We ran DFT (r2SCAN) on InPdSn₃ (C2/m, #12) and found that its Pd 4d projected DOS at the Fermi level (states/eV per Pd atom) is 0.13, its In 5s projected DOS at the Fermi level (states/eV per In atom) is 0.076, its In 5p projected DOS at the Fermi level (states/eV per In atom) is 0.17, its Sn 5s projected DOS at the Fermi level (states/eV per Sn atom) is 0.078 and its Sn 5p projected DOS at the Fermi level (states/eV per Sn atom) is 0.27.
When MoNTi (P4/nmm, #129) is calculated with DFT (r2SCAN), the Ti 3d projected DOS at the Fermi level (states/eV per Ti atom) is 0.56, the Mo 4d projected DOS at the Fermi level (states/eV per Mo atom) is 0.78 and the N 2p projected DOS at the Fermi level (states/eV per N atom) is 0.15.
When LaZr2Co9 (R-3m) is calculated with DFT (r2SCAN), the La 5d projected DOS at the Fermi level (states/eV per La atom) is 0.46, the La 4f projected DOS at the Fermi level (states/eV per La atom) is 0.095, the Zr 4d projected DOS at the Fermi level (states/eV per Zr atom) is 0.72 and the Co 3d projected DOS at the Fermi level (states/eV per Co atom) is 0.89.
We ran DFT (r2SCAN) on BaIn₂Zn₂ (I4/mmm, #139) and found that its Ba 5d projected DOS at the Fermi level (states/eV per Ba atom) is 0.66, its Zn 3d projected DOS at the Fermi level (states/eV per Zn atom) is 0.010, its In 5s projected DOS at the Fermi level (states/eV per In atom) is 0.056 and its In 5p projected DOS at the Fermi level (states/eV per In atom) is 0.47.
When NiSn₂Ta₆ (P-62m, #189) is calculated with DFT (r2SCAN), the Ta 5d projected DOS at the Fermi level (states/eV per Ta atom) is 0.60, the Ni 3d projected DOS at the Fermi level (states/eV per Ni atom) is 0.54, the Sn 5s projected DOS at the Fermi level (states/eV per Sn atom) is 0.014 and the Sn 5p projected DOS at the Fermi level (states/eV per Sn atom) is 0.060.
We ran r2SCAN+rVV10 on Cs2AgI (Cmcm) and found that its Ag 4d projected DOS at the Fermi level (states/eV per Ag atom) is 0.003 and its I 5p projected DOS at the Fermi level (states/eV per I atom) is 0.009.
When Th₆C₃N₂H (C2/m, #12) is calculated with DFT (r2SCAN), the Th 6d projected DOS at the Fermi level (states/eV per Th atom) is 0.51, the Th 5f projected DOS at the Fermi level (states/eV per Th atom) is 0.22, the C 2p projected DOS at the Fermi level (states/eV per C atom) is 0.088, the N 2p projected DOS at the Fermi level (states/eV per N atom) is 0.081 and the H 1s projected DOS at the Fermi level (states/eV per H atom) is 0.004.
When Ba₃LaS₄ (P2/c, #13) is calculated with r2SCAN+rVV10, the Ba 5d projected DOS at the Fermi level (states/eV per Ba atom) is 0.45, the La 5d projected DOS at the Fermi level (states/eV per La atom) is 0.69, the La 4f projected DOS at the Fermi level (states/eV per La atom) is 0.10 and the S 3p projected DOS at the Fermi level (states/eV per S atom) is 0.034.
We ran DFT (r2SCAN) on BDy₅Si₃ (P6₃/mcm, #193) and found that its Dy 5d projected DOS at the Fermi level (states/eV per Dy atom) is 0.82, its Si 3p projected DOS at the Fermi level (states/eV per Si atom) is 0.41 and its B 2p projected DOS at the Fermi level (states/eV per B atom) is 1.07.
When RhPdCuAl (F-43m) is calculated with DFT (r2SCAN), the Rh 4d projected DOS at the Fermi level (states/eV per Rh atom) is 0.29, the Pd 4d projected DOS at the Fermi level (states/eV per Pd atom) is 0.081, the Cu 3d projected DOS at the Fermi level (states/eV per Cu atom) is 0.15 and the Al 3p projected DOS at the Fermi level (states/eV per Al atom) is 0.15.
When NiPdRh₂ (P4/mmm, #123) is calculated with DFT (r2SCAN), the Ni 3d projected DOS at the Fermi level (states/eV per Ni atom) is 1.21, the Rh 4d projected DOS at the Fermi level (states/eV per Rh atom) is 1.24 and the Pd 4d projected DOS at the Fermi level (states/eV per Pd atom) is 0.62.
When CaGaInMg (F-43m, #216) is calculated with DFT (r2SCAN), the Ca 3d projected DOS at the Fermi level (states/eV per Ca atom) is 0.18, the In 5s projected DOS at the Fermi level (states/eV per In atom) is 0.038, the In 5p projected DOS at the Fermi level (states/eV per In atom) is 0.28, the Ga 4s projected DOS at the Fermi level (states/eV per Ga atom) is 0.069 and the Ga 4p projected DOS at the Fermi level (states/eV per Ga atom) is 0.22.
When Hf₄N₂PSn (P-6m2, #187) is calculated with DFT (r2SCAN), the Hf 5d projected DOS at the Fermi level (states/eV per Hf atom) is 0.39, the Sn 5s projected DOS at the Fermi level (states/eV per Sn atom) is 0.028, the Sn 5p projected DOS at the Fermi level (states/eV per Sn atom) is 0.22, the P 3p projected DOS at the Fermi level (states/eV per P atom) is 0.062 and the N 2p projected DOS at the Fermi level (states/eV per N atom) is 0.068.
We ran DFT (r2SCAN) on Bi₁₂O₂₀Y (I23, #197) and found that its Y 4d projected DOS at the Fermi level (states/eV per Y atom) is 0.014, its Bi 6s projected DOS at the Fermi level (states/eV per Bi atom) is 0.17, its Bi 6p projected DOS at the Fermi level (states/eV per Bi atom) is 0.061 and its O 2p projected DOS at the Fermi level (states/eV per O atom) is 0.46.
We ran DFT (r2SCAN) on CoFe₇ (C2/m, #12) and found that its Fe 3d projected DOS at the Fermi level (states/eV per Fe atom) is 0.60 and its Co 3d projected DOS at the Fermi level (states/eV per Co atom) is 0.27.
When IrS₂SeY₄ (P2/m, #10) is calculated with DFT (r2SCAN), the Y 4d projected DOS at the Fermi level (states/eV per Y atom) is 0.98, the Ir 5d projected DOS at the Fermi level (states/eV per Ir atom) is 0.28, the Se 4p projected DOS at the Fermi level (states/eV per Se atom) is 0.090 and the S 3p projected DOS at the Fermi level (states/eV per S atom) is 0.083.
When La6PdZn5 (Cmmm) is calculated with DFT (r2SCAN), the La 5d projected DOS at the Fermi level (states/eV per La atom) is 1.34, the La 4f projected DOS at the Fermi level (states/eV per La atom) is 0.13, the Pd 4d projected DOS at the Fermi level (states/eV per Pd atom) is 0.22 and the Zn 3d projected DOS at the Fermi level (states/eV per Zn atom) is 0.020.
When CaIrK₃O₆ (R-3c, #167) is calculated with DFT (r2SCAN), the Ca 3d projected DOS at the Fermi level (states/eV per Ca atom) is 0.12, the Ir 5d projected DOS at the Fermi level (states/eV per Ir atom) is 2.38 and the O 2p projected DOS at the Fermi level (states/eV per O atom) is 0.71.
When Cr₈Rh (I4/mmm, #139) is calculated with DFT (r2SCAN), the Cr 3d projected DOS at the Fermi level (states/eV per Cr atom) is 0.47 and the Rh 4d projected DOS at the Fermi level (states/eV per Rh atom) is 1.36.
We ran DFT (r2SCAN) on AsNpP (P4/nmm, #129) and found that its Np 6d projected DOS at the Fermi level (states/eV per Np atom) is 0.12, its Np 5f projected DOS at the Fermi level (states/eV per Np atom) is 0.77, its As 4s projected DOS at the Fermi level (states/eV per As atom) is 0.034, its As 4p projected DOS at the Fermi level (states/eV per As atom) is 0.30 and its P 3p projected DOS at the Fermi level (states/eV per P atom) is 0.21.
When Ge₂LaMnNb (I-4m2, #119) is calculated with DFT (r2SCAN), the La 5d projected DOS at the Fermi level (states/eV per La atom) is 0.39, the La 4f projected DOS at the Fermi level (states/eV per La atom) is 0.062, the Nb 4d projected DOS at the Fermi level (states/eV per Nb atom) is 1.07, the Mn 3d projected DOS at the Fermi level (states/eV per Mn atom) is 0.50, the Ge 4s projected DOS at the Fermi level (states/eV per Ge atom) is 0.010 and the Ge 4p projected DOS at the Fermi level (states/eV per Ge atom) is 0.17.
We ran DFT (r2SCAN) on AuZn₃ (P6₃/mmc, #194) and found that its Au 5d projected DOS at the Fermi level (states/eV per Au atom) is 0.036 and its Zn 3d projected DOS at the Fermi level (states/eV per Zn atom) is 0.004.
We ran r2SCAN+rVV10 on AgSb₆Te₁₀ (R-3m, #166) and found that its Ag 4d projected DOS at the Fermi level (states/eV per Ag atom) is 0.20, its Sb 5s projected DOS at the Fermi level (states/eV per Sb atom) is 0.10, its Sb 5p projected DOS at the Fermi level (states/eV per Sb atom) is 0.048, its Te 5s projected DOS at the Fermi level (states/eV per Te atom) is 0.006 and its Te 5p projected DOS at the Fermi level (states/eV per Te atom) is 0.34.
We ran DFT (r2SCAN) on 12442-type As₄Ca₂F₂Fe₄K and found that its Ca 3d projected DOS at the Fermi level (states/eV per Ca atom) is 0.047, its Fe 3d projected DOS at the Fermi level (states/eV per Fe atom) is 1.08, its As 4s projected DOS at the Fermi level (states/eV per As atom) is 0.011, its As 4p projected DOS at the Fermi level (states/eV per As atom) is 0.084 and its F 2p projected DOS at the Fermi level (states/eV per F atom) is 0.002.